{"compound": "hexagonal Zr3Zn", "space_group": "#194", "method": "MACE-MPA-0 (machine-learned potential)", "volume of the unit cell [Å³]": 164.5, "number of formula units Z": 2, "volume per atom [Å³]": 20.56}